SbO(AsO4) (No. 19), substitutional W impurity at the Sb site (W_Sb)
functional: r2SCAN with HSE06 band edges
remark: further charges may be stable
emission linewidth at 300 K for hole capture by the 0 charge state: 0.66 eV

ZrO2 (P42/nmc), V on Zr's site
functional: DD-RSH-CAM
photoluminescence linewidth at 300 K for recombination of a conduction-band electron with the defect in charge state 0: 0.85 eV

Ba3Zr2O7 (I4/mmm), Mn on Zr's site
functional: r2SCAN with HSE06 band edges
remark: further charges may be stable
emission linewidth at 300 K for hole capture by the -1 charge state: 0.68 eV

GaPoBr (No. 14), substitutional Ni impurity at the Ga site (Ni_Ga)
functional: r2SCAN+rVV10 with HSE06 band edges
remark: further charges may be stable
photoluminescence linewidth at 300 K for recombination of a conduction-band electron with the defect in charge state 0: 0.35 eV

Be2SnGeP4 (No. 82), H at an interstitial site (H_i)
functional: r2SCAN with HSE06 band edges
emission linewidth at 300 K for hole capture by the -1 charge state: 0.37 eV

V2O5 (No. 9), Li at an interstitial site (Li_i)
functional: r2SCAN with HSE06 band edges
remark: further charges may be stable
emission linewidth at 300 K for hole capture by the 0 charge state: 0.58 eV

high-pressure clinoenstatite (MgSiO3), substitutional Ce impurity at the Mg site (Ce_Mg), atomic position 4e: 0, 0.73, 0.25
functional: r2SCAN with HSE06 band edges
photoluminescence linewidth at 300 K for recombination of a conduction-band electron with the defect in charge state +2: 0.73 eV

monoclinic AlNbO4, substitutional Mg impurity at the Al site (Mg_Al)
functional: r2SCAN with HSE06 band edges
remark: further charges may be stable
photoluminescence linewidth at 300 K for recombination of a conduction-band electron with the defect in charge state 0: 0.69 eV

InGaN2 (I-42d), C on N's site
functional: r2SCAN with HSE06 band edges
emission linewidth at 300 K for hole capture by the -1 charge state: 0.29 eV

ε-Bi2O3, substitutional Mg impurity at the Bi site (Mg_Bi)
functional: r2SCAN with HSE06 band edges
photoluminescence linewidth at 300 K for recombination of a conduction-band electron with the defect in charge state 0: 0.66 eV

Na6CdCl8 (No. 225), Cd monovacancy (V_Cd)
functional: r2SCAN with HSE06 band edges
photoluminescence linewidth at 300 K for recombination of a conduction-band electron with the defect in charge state -1: 0.75 eV

MgSnAsP (No. 24), P monovacancy (V_P)
functional: r2SCAN+rVV10 with HSE06 band edges
emission linewidth at 300 K for hole capture by the -1 charge state: 0.27 eV

monoclinic Bi2Te2O5(TeO3)2, substitutional N impurity at the O site (N_O), atomic position 4e: 0.37, 0.52, 0.04
functional: r2SCAN with HSE06 band edges
photoluminescence linewidth at 300 K for recombination of a conduction-band electron with the defect in charge state 0: 0.63 eV

Ba2GeS4 (No. 62), substitutional Al impurity at the Ge site (Al_Ge)
functional: r2SCAN+rVV10 with HSE06 band edges
remark: The perfect crystal gains by a distortion that a defect or a carrier set off in another calculation, so it is probably unstable at 0 K, and these numbers are for the undistorted form
photoluminescence linewidth at 300 K for recombination of a conduction-band electron with the defect in charge state 0: 0.47 eV

beta-Ga2O3, substitutional Nb impurity at the Ga site (Nb_Ga), crystallographic site 4i, (x, y, z) = (0.34, 0, 0.19)
functional: HSE
remark: further charges may be stable
emission linewidth at 300 K for hole capture by the +1 charge state: 0.69 eV

SrAl2S4 (No. 70), substitutional Mg impurity at the Al site (Mg_Al), Wyckoff position 32h (0.08, 0.3, 0.25)
functional: r2SCAN with HSE06 band edges
remark: further charges may be stable
photoluminescence linewidth at 300 K for recombination of a conduction-band electron with the defect in charge state 0: 0.52 eV

Cd3Se2S (No. 9), S self-interstitial (S_i)
functional: r2SCAN+rVV10 with HSE06 band edges
photoluminescence linewidth at 300 K for recombination of a conduction-band electron with the defect in charge state +1: 0.30 eV

ferroelectric orthorhombic HfO2, substitutional Ir impurity at the Hf site (Ir_Hf)
functional: r2SCAN with HSE06 band edges
remark: further charges may be stable
photoluminescence linewidth at 300 K for recombination of a conduction-band electron with the defect in charge state 0: 0.63 eV

In2MoO6 (No. 136), substitutional Sn impurity at the In site (Sn_In)
functional: r2SCAN with HSE06 band edges
remark: further charges may be stable; Its formation energy is below zero at every Fermi level, so either the crystal takes up this defect in bulk, or a competing phase that would limit it isn't listed
emission linewidth at 300 K for hole capture by the 0 charge state: 0.52 eV

In2Si2O7 (No. 12), substitutional Al impurity at the Si site (Al_Si)
functional: r2SCAN with HSE06 band edges
remark: further charges may be stable
photoluminescence linewidth at 300 K for recombination of a conduction-band electron with the defect in charge state 0: 0.69 eV

ilmenite-type ZnGeO3 (No. 148), substitutional Al impurity at the Ge site (Al_Ge)
functional: r2SCAN with HSE06 band edges
remark: further charges may be stable
photoluminescence linewidth at 300 K for recombination of a conduction-band electron with the defect in charge state 0: 0.63 eV

Mg3BN3 (No. 194), Mg monovacancy (V_Mg), crystallographic site 4f, x/a = 1/3, y/b = 2/3, z/c = 0.12
functional: r2SCAN with HSE06 band edges
emission linewidth at 300 K for hole capture by the -2 charge state: 0.45 eV

Zn3InGaO6 (No. 160), substitutional Fe impurity at the Zn site (Fe_Zn), Wyckoff site 3a, x = 0, y = 0, z = 0.12
functional: r2SCAN with HSE06 band edges
remark: further charges may be stable
photoluminescence linewidth at 300 K for recombination of a conduction-band electron with the defect in charge state +2: 0.65 eV

CdBeS2 (No. 33), S self-interstitial (S_i)
functional: r2SCAN with HSE06 band edges
emission linewidth at 300 K for hole capture by the -2 charge state: 0.49 eV

La4N2Se3 (No. 15), Se monovacancy (V_Se), atomic position 4e: 0, 0.4, 0.25
functional: r2SCAN+rVV10 with HSE06 band edges
remark: further charges may be stable
emission linewidth at 300 K for hole capture by the +1 charge state: 0.36 eV

Al2S3 (I41/amd), N on S's site, site 16h at 0 0.01 0.75
functional: r2SCAN with HSE06 band edges
remark: further charges may be stable
photoluminescence linewidth at 300 K for recombination of a conduction-band electron with the defect in charge state 0: 0.57 eV

Sr3Al2P4 (C2/c), Co on Al's site
functional: r2SCAN with HSE06 band edges
photoluminescence linewidth at 300 K for recombination of a conduction-band electron with the defect in charge state 0: 0.33 eV

CsLiHgTe2 (No. 119), substitutional Fe impurity at the Li site (Fe_Li)
functional: r2SCAN+rVV10 with HSE06 band edges
remark: further charges may be stable
photoluminescence linewidth at 300 K for recombination of a conduction-band electron with the defect in charge state +2: 0.25 eV

Mg3Se2S (No. 9), substitutional N impurity at the Se site (N_Se), Wyckoff site 4a, x = 0.38, y = 0.25, z = 0.63
functional: r2SCAN+rVV10 with HSE06 band edges
photoluminescence linewidth at 300 K for recombination of a conduction-band electron with the defect in charge state 0: 0.47 eV

wolframite-type GaTaO4, substitutional Cl impurity at the O site (Cl_O), 4g site at (0.23, 0.11, 0.92)
functional: r2SCAN with HSE06 band edges
emission linewidth at 300 K for hole capture by the 0 charge state: 0.70 eV

GeSiSe3 (No. 12), Se antisite on the Si site (Se_Si)
functional: r2SCAN+rVV10 with HSE06 band edges
remark: further charges may be stable
photoluminescence linewidth at 300 K for recombination of a conduction-band electron with the defect in charge state -1: 0.34 eV

Si2ON2 (No. 36), O antisite on the N site (O_N)
functional: r2SCAN with HSE06 band edges
remark: further charges may be stable
emission linewidth at 300 K for hole capture by the -1 charge state: 0.78 eV